DFT results

Hg2PuF4 in C2/m, No. 12
functional: r²SCAN
states at Fermi level with spin-orbit coupling: 0.52 per eV per atom